DFT results

| compound | symmetry | theory | remark | result |
|---|---|---|---|---|
| CuMgSn2Sr | I-4m2 | DFT (r2SCAN) | - | formation energy relative to the convex hull 47 meV atom⁻¹; cohesive energy (E_coh) 3.18 eV/atom; Fermi-level density of states 0.22 per eV per atom; bare electronic specific heat coefficient γ 2.60 mJ/(mol K²); theoretical density 5.49 g/cm^3; spin-orbit-corrected formation energy per atom -0.401 eV/atom |
| NiO6P2 | C2/c | r2SCAN+U | - | phonon contribution to the entropy (T = 50 K) 6.3 J/(mol K); phonon contribution to the entropy (T = 100 K) 27.0 J/(mol K); phonon contribution to the entropy (T = 200 K) 81.0 J/(mol K); phonon contribution to the entropy (T = 298 K) 129.6 J/(mol K); phonon contribution to the entropy (T = 600 K) 246.6 J/(mol K); phonon contribution to the entropy (T = 1000 K) 349.2 J/(mol K) |
| Au8Ge2Zn | C2/m | DFT (r2SCAN) | - | formation energy relative to the convex hull 85 meV atom⁻¹; cohesive energy (E_coh) 3.30 eV/atom; Fermi-level density of states 0.28 per eV per atom; bare electronic specific heat coefficient γ 7.3 mJ/(mol K²); theoretical density 14.4 g/cm^3; spin-orbit-corrected formation energy per atom 0.027 eV/atom |
| InSe glass (atomic ratio In:Se = 19:81) | - | r2SCAN+rVV10 | a learned potential made the glass | vibrational entropy at room temperature 5.26 k_B per atom; vibrational zero-point energy 23.5 meV atom⁻¹ |
| WRh2 | Pnma | r2SCAN, harmonic | - | upper-to-lower edge frequency ratio of the lowest phonon band gap (r2SCAN, 1 if no gap) 1; r2SCAN ZPE 32.7 meV atom⁻¹; r2SCAN vibrational entropy at 298 K 93.0 J/(mol K) |
| LaCoSi | P4/nmm | r2SCAN+rVV10 | - | formation energy relative to the convex hull 0.0 meV atom⁻¹; cohesive energy (E_coh) 5.32 eV/atom; Fermi-level density of states 0.29 per eV per atom; bare electronic specific heat coefficient γ 2.07 mJ/(mol K²); theoretical density 6.35 g/cm^3 |
| CuMg3Y | Cmmm | DFT (r2SCAN) | - | formation energy relative to the convex hull 22 meV atom⁻¹; cohesive energy (E_coh) 2.75 eV/atom; Fermi-level density of states 0.52 per eV per atom; bare electronic specific heat coefficient γ 6.15 mJ/(mol K²); theoretical density 3.43 g/cm^3 |
| CoPt3 | C2/m | DFT (r2SCAN) | - | formation energy relative to the convex hull 52 meV atom⁻¹; cohesive energy (E_coh) 5.52 eV/atom; Fermi-level density of states 0.97 per eV per atom; bare electronic specific heat coefficient γ 9.12 mJ/(mol K²); theoretical density 18.48 g/cm^3; spin-orbit-corrected formation energy per atom -0.072 eV/atom |
| MgMnTe2 | P-4m2 | r2SCAN+rVV10 | - | phonon contribution to the entropy (T = 50 K) 31.6 J/(mol K); phonon contribution to the entropy (T = 100 K) 69.2 J/(mol K); phonon contribution to the entropy (T = 200 K) 125.2 J/(mol K); phonon contribution to the entropy (T = 298 K) 162.0 J/(mol K); phonon contribution to the entropy (T = 600 K) 229.6 J/(mol K); phonon contribution to the entropy (T = 1000 K) 280.4 J/(mol K) |
| CaMgPd2Si2 | P-3m1 | PBEsol+DMFT | - | linear specific heat coefficient γ 5.838 mJ/(mol K²) |
| Ru3Si2Zn | P4/mmm | DFT (r2SCAN) | - | formation energy relative to the convex hull 2 meV atom⁻¹; cohesive energy (E_coh) 5.45 eV/atom; Fermi-level density of states 0.66 per eV per atom; bare electronic specific heat coefficient γ 9.42 mJ/(mol K²); theoretical density 9.26 g/cm^3 |
| GaIr4TiZn2 | P4/mmm | DFT (r2SCAN) | - | formation energy relative to the convex hull 0.0 meV atom⁻¹; cohesive energy (E_coh) 5.49 eV/atom; Fermi-level density of states 0.18 per eV per atom; bare electronic specific heat coefficient γ 3.36 mJ/(mol K²); theoretical density 15.28 g/cm^3; spin-orbit-corrected formation energy per atom -0.594 eV/atom |